Calculated properties

Formula & Space group & Case & Functional & Remark & Result \\
\hline
BaIn$_{2}$Te$_{4}$ & I4/m, #87 & - & r²SCAN+rVV10 & - & effective mass of electrons 0.35 m_e \\
BaCa$_{2}$MnCl$_{8}$ & P2/m, #10 & - & r²SCAN+U+rVV10 shifted to the HSE06 gap & - & RI (long-wavelength limit) 1.70; high-frequency dielectric constant ε$_{∞}$ 2.90; optical constant n at 589 nm 1.73; long-wavelength Δn 0.026; 589 nm birefringence 0.027; Abbe no. 43 \\
Rb3Np3VS8 & R-3m & - & r²SCAN+rVV10 & - & ΔE$_{f}$ -1.7 eV/atom \\
NiRh2F12 & P-1 & - & r²SCAN+U+rVV10 & - & Néel transition temperature 53 K; mean-field estimate of the ordering temperature 90 K; Curie-Weiss temperature θ$_{CW}$ -7.0 K; width of the magnon spectrum 32 meV; maximum magnon velocity v$_{max}$ 4.9 km/s; slowest magnon speed 3.2 km/s \\
Na3PO3Se & R3c & - & DFT (r2SCAN) & - & V$_{zz}$(O) 8.10 ×10²¹ V/m²; (V$_{xx}$ − V$_{yy}$)/V$_{zz}$ at the O site 0.04; magnitude of C$_{Q}$(O) 5.01 MHz; highest-frequency O NQR line 1.50 MHz; V$_{zz}$(Se) 34.7 ×10²¹ V/m²; (V$_{xx}$ − V$_{yy}$)/V$_{zz}$ at the Se site 0.00 \\
Y3GaS2 & C2/m & (10-1) surface & DFT (r2SCAN) & - & surface formation energy 0.8 J m-2 \\
Co2RhIr3 & R-3m & - & DFT (r2SCAN) & - & Co–Ir nearest-neighbor distance 2.58 angstrom; Co–Rh nearest-neighbor distance 2.58 angstrom \\
Mn4TiS8 & R-3m & - & DFT (r2SCAN) & - & ⟨V$_{Bader}$⟩(Mn) 9.8 Å^3; ⟨V$_{Bader}$⟩(Ti) 9.1 Å^3; ⟨V$_{Bader}$⟩(S) 24.2 Å^3 \\
LiCoP$_{2}$O$_{7}$ & P2$_{1}$, #4 & - & hybrid DFT (HSE06) & - & max abs(m) in Co atomic spheres 3.13 μB; max abs(m) in O atomic spheres 0.13 μB \\
KTmS2 & R-3m & - & DFT-PBEsol & - & ΔE$_{f}$ -1.7 eV/atom \\
LiSrP & P$\bar{6}$m2, #187 & - & r²SCAN+SOC & - & valence-band spin-splitting energy 0.00 meV; magnitude of the conduction-band spin splitting 3 meV; conduction-band spin-splitting coefficient α 0.08 eV Å \\
Sr$_{2}$ScGaS$_{5}$ & Cmc2$_{1}$, #36 & $\mathrm{V_{S}}$, site 4a at 0 0.29 0.02, in the growth that favours it most & r²SCAN with HSE06 band edges & further charges may be stable & formation energy with the Fermi level at midgap 1.35 eV \\
zircon-type ScAsO4 & I41/amd & O vacancy & r²SCAN with HSE06 band edges & further charges may be stable & zero-phonon line energy E$_{ZPL}$ for capture of an electron by the defect with charge +2 3.52 eV; classical energy barrier to non-radiative electron capture by the defect in charge state +2 0.04 eV \\
Y$_{7}$Ir$_{2}$Te$_{2}$ & Imm2, #44 & - & DFT (r2SCAN) & - & average interband contribution to Im(ε) in the 800–2500 nm range 29 \\
hexagonal SrPd$_{5}$ (10$\bar{1}$0) on top of SiC (110) (F$\bar{4}$3m) & - & - & r²SCAN+rVV10 & this method failed a lab check: work of separation & work of separation 3.12 J m-2 \\
Mg2In8Bi & P4/mmm & - & DFT (r2SCAN) & - & ⟨V$_{Bader}$⟩(Mg) 8.5 Å^3; ⟨V$_{Bader}$⟩(In) 29.5 Å^3; ⟨V$_{Bader}$⟩(Bi) 37.5 Å^3 \\